Calculations on Cs2HgZn3F12 in C2/m with r2SCAN yield a unit-cell volume of 586.1 Å³, a number of formula units Z of 2 and a volume per atom of 16.28 Å³. Calculations on cubic Al2In6O in No. 225 with HSE06 yield a volume of the unit cell (36 atoms) of 825.8 Å³. Calculations on tetragonal Mg4SeTe3 in No. 115 with MACE-MPA-0 (machine-learned potential) yield a cell volume of 258.3 Å³ and a number of formula units Z of 1. Calculations on Sc3PdCu2 in P-3m1 with r2SCAN yield a conventional cell volume of 207.5 Å³, a number of formula units Z of 2 and a volume per atom of 17.29 Å³.